Simulation summary

According to r²SCAN+U, CaMgCrO4F (C2/c) has a volume of 12.2 Å³/atom.
According to r²SCAN+rVV10, I41/amd YSi2(001) on top of Fm-3m CaSe(100) has a shortest distance across of 2.80 Å and an interface dipole of 0.896 eV.